{"formula": "Ba2ScFeO6", "sg": "Fm-3m, cubic", "case": "neutral scandium vacancy (VSc), vs. pure elements, 40 atoms/cell", "xc": "DFT (PBEsol)", "remark": "not the ground state; doubtful: the cell isn't fully relaxed", "E_form [eV]": 11.64}
{"formula": "Ag2SnTeS2", "sg": "Imm2, orthorhombic", "case": "substitutional strontium impurity at the silver site (SrAg), in the growth environment that most promotes this defect", "xc": "r²SCAN+rVV10 with HSE06 band edges", "ΔEf(q = +1) with the Fermi energy at the VBM [eV]": 0.29, "ΔEf(q = 0) with the Fermi energy at the VBM [eV]": 1.21}
{"formula": "RbTlI2O6", "sg": "Pm, monoclinic", "xc": "HSE12s", "calculated minimum vertical band gap [eV]": 4.231, "direction-averaged hole mass mh (harmonic mean) [m_e]": 0.860}
{"formula": "Ta5Fe4Ru", "sg": "P4/mmm, tetragonal", "xc": "r2SCAN meta-GGA", "reflectivity for light of wavelength 450 nm [%]": 52, "reflectivity for light of wavelength 550 nm [%]": 54, "reflectivity for light of wavelength 633 nm [%]": 53, "reflectivity for light of wavelength 650 nm [%]": 53}
{"formula": "MgGaSiAs3", "sg": "Cc, monoclinic", "xc": "r²SCAN+rVV10", "energy above the lowest-energy combination of other phases [meV/atom]": 37, "E_coh per atom [eV atom⁻¹]": 3.52}
{"formula": "HfRuRhGa", "sg": "F-43m, cubic", "case": "(001) in-plane biaxial strain of +4.5%, no out-of-plane cell relaxation", "xc": "DFT (PBEsol)", "remark": "without LO-TO splitting", "maximum zone-center phonon frequency (no LO-TO splitting) [cm-1]": 193}
{"formula": "amorphous Mg0.8Ta0.2O1.3 on Si", "xc": "r²SCAN with hybrid band edges", "remark": "a learned potential made the glass; this method failed its lab check", "CBO (Mg0.8Ta0.2O1.3 relative to Si) [eV]": 1.52, "VBO (barrier for holes) [eV]": 3.501}
{"formula": "NiTe2Se2", "sg": "C2/m, monoclinic", "xc": "r²SCAN+rVV10", "net magnetization [Bohr magnetons per atom]": 0.05}
{"formula": "Y5PS4", "sg": "I4/m, tetragonal", "xc": "r2SCAN meta-GGA", "enthalpy of formation [eV atom⁻¹]": -2.23}
{"formula": "CeGdO2I2", "sg": "P4mm, tetragonal", "xc": "r²SCAN+rVV10", "ΔE_hull [meV/atom]": 8, "E_coh per atom [eV atom⁻¹]": 5.86, "density [g/cm³]": 6.49, "formation energy with SOC [eV atom⁻¹]": -2.976}
{"formula": "Mg5NiAg2", "sg": "Pbam, orthorhombic", "xc": "r2SCAN meta-GGA", "ε2 at 3 eV excluding the intraband (Drude) term": 7.2, "ε2 at 5 eV excluding the intraband (Drude) term": 2.0}
{"formula": "MgFe2O3", "sg": "C2/c, monoclinic", "case": "gap: HSE06, wavelength: 589, thickness: 500", "xc": "r²SCAN+U with independent particles and HSE06's gap, where absorption reaches 1 per μm", "remark": "1.19 eV above the gap", "threshold energy hν for an absorption coefficient of 1 per micron [eV]": 3.84}
{"formula": "Ag5Au7", "sg": "C2/m", "xc": "r2SCAN meta-GGA", "Ag 4d PDOS at EF (states/eV/Ag atom)": 0.043, "Au 5d PDOS at EF (states/eV/Au atom)": 0.071}
{"formula": "Y10RuGa3", "sg": "P6_3/mmc, hexagonal", "xc": "r2SCAN meta-GGA", "volume [Å^3/atom]": 27.0}
{"formula": "Mo2As3", "sg": "C2/m", "xc": "r2SCAN meta-GGA", "absorption cross section per unit volume of a small sphere in water from 400 to 700 nm [μm²/μm³]": 8.7, "absorption cross section per unit volume of a small sphere in water from 700 to 1350 nm [μm²/μm³]": 4.5}
{"formula": "Co3CuAg4", "sg": "P3m1, trigonal", "xc": "HISS", "average DOS within approximately ±0.2 eV of the Fermi level [states/eV per atom]": 0.230, "DOS spin polarization near EF [%]": -11.80, "maximum spin magnetic moment on a single atom [Bohr magnetons]": 2.301}
{"formula": "SrMnPdAs2", "sg": "I-4m2, tetragonal", "xc": "r2SCAN meta-GGA", "Mn 3d PDOS per atom integrated over occupied states": 5.6, "occupied Mn 3d band center relative to the Fermi level [eV]": -3.24, "Pd 4d PDOS per atom integrated over occupied states": 9.3, "occupied Pd 4d band center relative to the Fermi level [eV]": -3.33, "As 4s PDOS per atom integrated over occupied states": 1.7, "occupied As 4s band center relative to the Fermi level [eV]": -11.35}
{"formula": "BaPuO4", "sg": "Pbcm, orthorhombic", "xc": "r²SCAN+U", "net magnetization [Bohr magnetons per atom]": 0.33}
{"formula": "ZrNbAl6", "sg": "P4/mmm, tetragonal", "xc": "r2SCAN meta-GGA", "elastic shear modulus [GPa]": 105, "Young's modulus [GPa]": 245, "transverse contraction ratio": 0.17, "density [g/cm³]": 4.33, "incompressibility K [GPa]": 122, "universal elastic anisotropy index": 0.31}
{"formula": "Li4Cu3Mn3Sb2O16", "sg": "Cm, monoclinic", "case": "neutral oxygen vacancy (VO), in the oxygen-rich limit", "xc": "r2SCAN meta-GGA", "E_form [eV]": 2.19}
{"formula": "Fe5Si3", "sg": "P63/mcm", "xc": "PBEsol+DMFT at 600 K with a fixed double counting, paramagnetic", "paramagnetic DMFT band gap [eV]": 0.0, "ratio of the DMFT effective mass to the band mass": 2.66, "DMFT Sommerfeld coefficient Cel/T per formula unit [mJ/(mol K²)]": 110.5, "max. local √⟨m_z²⟩ (DMFT) [Bohr magnetons]": 2.02, "maximum persistent local magnetic moment along one axis in the paramagnetic state (DMFT) [Bohr magnetons]": 1.13, "observed": "band gap = 0 eV (metallic, no gap)"}
{"formula": "GdCl3·6H2O", "sg": "P2/c, monoclinic", "xc": "r²SCAN+rVV10", "average partial charge on gadolinium by Bader partitioning [e]": 2.28, "average partial charge on oxygen by Bader partitioning [e]": -1.25, "average partial charge on hydrogen by Bader partitioning [e]": 0.62, "average partial charge on chlorine by Bader partitioning [e]": -0.74}
{"formula": "CuMn2CrO6", "sg": "C2/m, monoclinic", "case": "(001) surface plane, on: cation", "xc": "r²SCAN+U", "adsorption energy E_ads of CO on a surface metal or metalloid cation [eV]": -1.93, "adsorption energy E_ads of H2O on a surface metal or metalloid cation [eV]": -1.32, "cation-site adsorption energy of CO relative to that of H2O [eV]": -0.61}
{"formula": "YSc2Sn", "sg": "Cmcm, orthorhombic", "xc": "r2SCAN meta-GGA", "Bader volume averaged over Y sites [Å³]": 19.0, "Bader volume averaged over Sc sites [Å³]": 19.3, "Bader volume averaged over Sn sites [Å³]": 44.3}
{"formula": "MgGa2Te4", "sg": "Pc, monoclinic", "xc": "r²SCAN+rVV10", "K0 [GPa]": 31}
{"formula": "K8AuI3Br4", "sg": "R-3m, rhombohedral", "xc": "r²SCAN+rVV10", "Bader volume averaged over K sites [Å³]": 22.3, "Bader volume averaged over Au sites [Å³]": 54.0, "Bader volume averaged over I sites [Å³]": 59.5, "Bader volume averaged over Br sites [Å³]": 49.1}
{"formula": "C20H16Br4FeS8Se8", "sg": "P-1", "xc": "r2SCAN meta-GGA", "average DOS within approximately ±0.4 eV of the Fermi level [states/eV per atom]": 0.111, "DOS spin polarization near EF [%]": -38.20, "maximum spin magnetic moment on a single atom [Bohr magnetons]": 3.804}
{"formula": "hafnium digermanide (010) (Cmcm) deposited on tungsten trioxide (001) (P4/nmm)", "xc": "r²SCAN+rVV10", "remark": "this method failed a lab check: work of separation", "W_sep [J/m2]": 1.78}
{"formula": "BiZn4Sb7O16", "sg": "P1, triclinic", "xc": "r²SCAN+rVV10", "net magnetization [Bohr magnetons per atom]": 0.00}
{"formula": "Ag2SnTe3", "sg": "Immm", "xc": "HSE06 hybrid DFT", "Heyd–Scuseria–Ernzerhof (HSE06) bulk modulus B [GPa]": 57, "shear modulus (HSE06) [GPa]": 21, "elastic modulus E at the HSE06 level [GPa]": 56}
{"formula": "SrYMg2", "sg": "P4/mmm", "xc": "r2SCAN meta-GGA", "Sr 4d PDOS at EF (states/eV/Sr atom)": 0.96, "Y 4d PDOS at EF (states/eV/Y atom)": 1.20}
{"formula": "CsTi3O(PO4)(P2O7)2", "sg": "Cm, monoclinic", "xc": "r2SCAN meta-GGA", "bulk modulus divided by modulus of rigidity": 2.24, "vl [km/s]": 7.13, "shear wave velocity [km/s]": 3.77, "Debye velocity [km/s]": 4.22, "Debye characteristic temperature [K]": 515, "amorphous limit of the lattice thermal conductivity [W/m·K]": 1.4}